Computed values

compound & symmetry & case & method & (S²σ/τ)_max at T = 600 K subject to abs(S) ≥ 100 μV/K [×10¹⁰ W/(m K² s)] \\
\hline
tetragonal B2 C1 S1 & I-42d, no. 122 & holes in the valence band & HSE06 + spin-orbit coupling & 26 \\